Q: What does HSE06 give for ⅓ Cl + ⅓ F + ⅓ H on diamond (111) at +2% strain?
A: The IP is 6.79 eV and the electron affinity χs is 1.60 eV.